Task: estimate the r2SCAN result for LiNd4Ge4 [#62].
Answer: E_f -0.92 eV/atom

Q: What does r2SCAN+rVV10 give for plutonium(III) oxybromide (PuOBr) [#129]?
A: The E_f is -2.93 eV/atom.
As measured, it has a formation enthalpy of -872.8 kJ/mol, or -3.015 eV/atom.

Task: estimate the r2SCAN result for Sc3GeSe2 [Immm].
Answer: E_f -1.62 eV/atom

Q: What does AM05 give for Nb3VO10 [#1] (remark: doubtful: it includes the strain energy of another functional's geometry)?
A: The E_f is -2.69 eV/atom.

Task: estimate the MACE-MPA-0 (machine-learned potential) result for Y2SiGe [#38].
Answer: E_f -0.87 eV/atom

Task: estimate the r2SCAN result for Ni7Cu [#225].
Answer: E_f 0.03 eV/atom

Q: What does rev-vdW-DF2 give for HfSn2S4Se2 [P-3m1]?
A: The E_f is -0.84 eV/atom.

Task: estimate the r2SCAN result for Ba2TiSnO6 [#225].
Answer: E_f -2.94 eV/atom

Q: What does SG4 give for Sn2Ge3Si3 [#8]?
A: The E_f is 0.07 eV/atom.

Task: estimate the PBEsol result for LiCa3Ga3 [#12].
Answer: E_f -0.39 eV/atom

Task: estimate the vdW-DF-cx result for sodium bromate (NaBrO3) [#198].
Answer: E_f -0.64 eV/atom
In the lab, it shows a formation enthalpy of -343 kJ/mol (cubic, 298 K).

Q: What does r2SCAN give for MnNiRhGa [#216]?
A: The E_f is -0.53 eV/atom.

Q: What does r2SCAN give for BiCuPtS3 [#19]?
A: The E_f is -0.47 eV/atom.

Task: estimate the r2SCAN result for BaMg5Sn2 [#71].
Answer: E_f -0.34 eV/atom

Task: estimate the r2SCAN result for SrCaZn2 [#38].
Answer: E_f -0.21 eV/atom

Q: What does r2SCAN give for Ca4CeNp3N8 [#166]?
A: The E_f is -1.52 eV/atom.